Calculated properties

rubidium lutetium mercury telluride RbLuHgTe3 [Cmcm, No. 63] by r²SCAN+rVV10 → field gradient Vzz (Rb) 0.82 ×10²¹ V/m², field gradient's asymmetry (Rb) 0.47, quadrupole coupling size (Rb) 2.64 MHz, highest NQR line (Rb) 1.37 MHz, field gradient Vzz (Lu) 11.3 ×10²¹ V/m², field gradient's asymmetry (Lu) 0.23
indium tin telluride InSn2Te4 [I-42d, No. 122] by r²SCAN+rVV10 → field gradient Vzz (Te) -23.0 ×10²¹ V/m², field gradient's asymmetry (Te) 0.56
C24H16Cl2Cu2N2O2 [P-1, No. 2] by r²SCAN+rVV10 → field gradient Vzz (Cl) 6.75 ×10²¹ V/m², field gradient's asymmetry (Cl) 0.90, quadrupole coupling size (Cl) 13.3 MHz, highest NQR line (Cl) 7.51 MHz
CaH2P4O12 [P21/c, No. 14] by r2SCAN → field gradient Vzz (Ca) 2.32 ×10²¹ V/m², field gradient's asymmetry (Ca) 0.68, quadrupole coupling size (Ca) 2.29 MHz, highest NQR line (Ca) 0.467 MHz, field gradient Vzz (H) 2.39 ×10²¹ V/m², field gradient's asymmetry (H) 0.06
zircon-type EuCrO4 by r2SCAN → field gradient Vzz (Cr) -3.93 ×10²¹ V/m², field gradient's asymmetry (Cr) 0.00, quadrupole coupling size (Cr) 14.3 MHz, highest NQR line (Cr) 7.13 MHz, field gradient Vzz (O) 3.57 ×10²¹ V/m², field gradient's asymmetry (O) 0.00
yttrium manganese gallium oxide YMnGaO5 [Pbam, No. 55] by r²SCAN+U → field gradient Vzz (Y) 4.39 ×10²¹ V/m², field gradient's asymmetry (Y) 0.96, field gradient Vzz (Mn) -2.25 ×10²¹ V/m², field gradient's asymmetry (Mn) 0.81, quadrupole coupling size (Mn) 18.0 MHz, highest NQR line (Mn) 4.90 MHz
LaYBi [I4/mmm] by r²SCAN+rVV10 → field gradient Vzz (Bi) -0.33 ×10²¹ V/m², field gradient's asymmetry (Bi) 0.00, quadrupole coupling size (Bi) 3.39 MHz, highest NQR line (Bi) 0.565 MHz
Li4FeP6O18 [P1, No. 1] by r²SCAN+U → field gradient Vzz (Fe) 15.4 ×10²¹ V/m², field gradient's asymmetry (Fe) 0.57
Y5ScIn6 intermetallic [Immm, No. 71] by r2SCAN → field gradient Vzz (Sc) -0.29 ×10²¹ V/m², field gradient's asymmetry (Sc) 1, quadrupole coupling size (Sc) 1.52 MHz, highest NQR line (Sc) 0.292 MHz
NbV2Al [P4/mmm] by r2SCAN → field gradient Vzz (Nb) -5.73 ×10²¹ V/m², field gradient's asymmetry (Nb) 0.00, quadrupole coupling size (Nb) 44.3 MHz, highest NQR line (Nb) 7.39 MHz, field gradient Vzz (V) 2.78 ×10²¹ V/m², field gradient's asymmetry (V) 0.59
Ba3CoNb2O9 [P-3m1] by r²SCAN+U → field gradient Vzz (Co) 10.0 ×10²¹ V/m², field gradient's asymmetry (Co) 0.00, quadrupole coupling size (Co) 102 MHz, highest NQR line (Co) 21.8 MHz, field gradient Vzz (Nb) 0.79 ×10²¹ V/m², field gradient's asymmetry (Nb) 0.01
ordered Ba0.5Sr0.5In2 [P-6m2, No. 187] by r2SCAN → field gradient Vzz (Ba) 2.32 ×10²¹ V/m², field gradient's asymmetry (Ba) 0.00, quadrupole coupling size (Ba) 13.2 MHz, highest NQR line (Ba) 6.62 MHz, field gradient Vzz (Sr) 0.59 ×10²¹ V/m², field gradient's asymmetry (Sr) 0.00
rubidium iridium chloride RbIrCl6 [R-3m, No. 166] by r²SCAN+rVV10 → field gradient Vzz (Rb) -1.97 ×10²¹ V/m², field gradient's asymmetry (Rb) 0.00, quadrupole coupling size (Rb) 6.37 MHz, highest NQR line (Rb) 3.18 MHz, field gradient Vzz (Cl) 21.7 ×10²¹ V/m², field gradient's asymmetry (Cl) 0.34
NaSm3GeS7 [P63, No. 173] by r2SCAN → field gradient Vzz (Na) 0.39 ×10²¹ V/m², field gradient's asymmetry (Na) 0.00, quadrupole coupling size (Na) 0.984 MHz, highest NQR line (Na) 0.492 MHz, field gradient Vzz (Ge) -2.39 ×10²¹ V/m², field gradient's asymmetry (Ge) 0.00
V3FeAs4 [Pm] by r2SCAN → field gradient Vzz (Fe) 5.65 ×10²¹ V/m², field gradient's asymmetry (Fe) 0.51
hexagonal Tb(OH)3 by r2SCAN → field gradient Vzz (O) 12.8 ×10²¹ V/m², field gradient's asymmetry (O) 0.05, quadrupole coupling size (O) 7.91 MHz, highest NQR line (O) 2.37 MHz, field gradient Vzz (H) 4.52 ×10²¹ V/m², field gradient's asymmetry (H) 0.01
potassium lanthanum selenide KLaSe4 [P4/nbm, No. 125] by r²SCAN+rVV10 → field gradient Vzz (K) -0.59 ×10²¹ V/m², field gradient's asymmetry (K) 0.00, quadrupole coupling size (K) 0.868 MHz, highest NQR line (K) 0.434 MHz, field gradient Vzz (La) 1.42 ×10²¹ V/m², field gradient's asymmetry (La) 0.00
copper chromium vanadium sulfide CuCrVS4 [Imma, No. 74] by r2SCAN → field gradient Vzz (Cu) 0.58 ×10²¹ V/m², field gradient's asymmetry (Cu) 0.65, quadrupole coupling size (Cu) 3.10 MHz, highest NQR line (Cu) 1.66 MHz, field gradient Vzz (Cr) 0.91 ×10²¹ V/m², field gradient's asymmetry (Cr) 0.97
NaBa4B10O18ClF2 [P21/c, No. 14] by r2SCAN → field gradient Vzz (Na) -1.64 ×10²¹ V/m², field gradient's asymmetry (Na) 0.38, quadrupole coupling size (Na) 4.12 MHz, highest NQR line (Na) 2.11 MHz, field gradient Vzz (Cl) -4.17 ×10²¹ V/m², field gradient's asymmetry (Cl) 0.04
Y6NiSe3S2 [C2/m, No. 12] by r2SCAN → field gradient Vzz (Ni) -1.94 ×10²¹ V/m², field gradient's asymmetry (Ni) 0.85, quadrupole coupling size (Ni) 7.61 MHz, highest NQR line (Ni) 4.24 MHz, field gradient Vzz (S) 0.12 ×10²¹ V/m², field gradient's asymmetry (S) 0.96
Fe6RhIr [P4/mmm] by r2SCAN → field gradient Vzz (Rh) 1.69 ×10²¹ V/m², field gradient's asymmetry (Rh) 0.00
calcium iron cobalt boride CaFeCoB2 [I-4m2, No. 119] by r2SCAN → field gradient Vzz (Co) 4.42 ×10²¹ V/m², field gradient's asymmetry (Co) 0.14, quadrupole coupling size (Co) 44.9 MHz, highest NQR line (Co) 9.60 MHz, field gradient Vzz (B) 1.45 ×10²¹ V/m², field gradient's asymmetry (B) 0.21
Ca4AuInPb2 [R-3m] by r2SCAN → field gradient Vzz (In) -1.97 ×10²¹ V/m², field gradient's asymmetry (In) 0.00, quadrupole coupling size (In) 36.7 MHz, highest NQR line (In) 6.11 MHz
NpB2C [R-3m] by r2SCAN → field gradient Vzz (B) 1.03 ×10²¹ V/m², field gradient's asymmetry (B) 1, quadrupole coupling size (B) 1.01 MHz, highest NQR line (B) 0.581 MHz, field gradient Vzz (C) 2.79 ×10²¹ V/m², field gradient's asymmetry (C) 0.73